Calculated properties

1. MgRh₅In₄ (#123): DFT (r2SCAN) energy above the ground-state hull 30 meV per atom, cohesion energy 4.40 eV per atom, DOS(E_F) 0.24 per eV per atom, bare Sommerfeld coefficient 5.6 mJ/(mol K²), theoretical density 10.28 g cm⁻³
2. BaMn₂Sn₂ (#139): DFT (r2SCAN) energy above the ground-state hull 0.0 meV per atom, cohesion energy 3.44 eV per atom, DOS(E_F) 0.14 per eV per atom, bare Sommerfeld coefficient 1.65 mJ/(mol K²), theoretical density 6.05 g cm⁻³, SOC-corrected formation energy -0.438 eV per atom
3. Hf₄Zn (#139): DFT (r2SCAN) energy above the ground-state hull 42 meV per atom, cohesion energy 5.46 eV per atom, DOS(E_F) 1.02 per eV per atom, bare Sommerfeld coefficient 12.05 mJ/(mol K²), theoretical density 12.47 g cm⁻³, SOC-corrected formation energy -0.081 eV per atom
4. CaYIrAg (#99): DFT (r2SCAN) energy above the ground-state hull 95 meV per atom, cohesion energy 4.54 eV per atom, DOS(E_F) 0.55 per eV per atom, bare Sommerfeld coefficient 5.16 mJ/(mol K²), theoretical density 8.04 g cm⁻³, SOC-corrected formation energy -0.473 eV per atom
5. TmAlGe (#63): DFT (r2SCAN) energy above the ground-state hull 0.0 meV per atom, DOS(E_F) 0.25 per eV per atom, bare Sommerfeld coefficient 1.74 mJ/(mol K²), theoretical density 7.64 g cm⁻³
6. NiRh₄ZnGa₂ (#123): DFT (r2SCAN) energy above the ground-state hull 2 meV per atom, cohesion energy 4.74 eV per atom, DOS(E_F) 0.36 per eV per atom, bare Sommerfeld coefficient 6.72 mJ/(mol K²), theoretical density 10.65 g cm⁻³
7. Sn₃AsSe₂ (#139): r²SCAN+rVV10 energy above the ground-state hull 52 meV per atom, cohesion energy 3.44 eV per atom, DOS(E_F) 0.30 per eV per atom, bare Sommerfeld coefficient 4.20 mJ/(mol K²), theoretical density 6.36 g cm⁻³, SOC-corrected formation energy -0.290 eV per atom
8. La2FeRu2 (Immm): DFT (r2SCAN) energy above the ground-state hull 61 meV per atom, cohesion energy 5.16 eV per atom, DOS(E_F) 0.48 per eV per atom, bare Sommerfeld coefficient 5.60 mJ/(mol K²), theoretical density 8.40 g cm⁻³